Computed values

When La2Rh4InSb3 in P-4m2 is calculated with r2SCAN, the elastic stiffness constant C11 is 169 GPa, the elastic stiffness constant C12 is 76.0 GPa, the elastic stiffness constant C13 is 109 GPa, the elastic stiffness constant C33 is 173 GPa, the elastic stiffness constant C44 is 41.9 GPa and the elastic stiffness constant C66 is 30.4 GPa. We ran r2SCAN on Sr2(NO3)(OH)3 in P-62m and found that its elastic stiffness constant C11 is 98.6 GPa, its elastic stiffness constant C12 is 52.7 GPa, its elastic stiffness constant C13 is 32.4 GPa, its elastic stiffness constant C33 is 116 GPa and its elastic stiffness constant C44 is 13.1 GPa.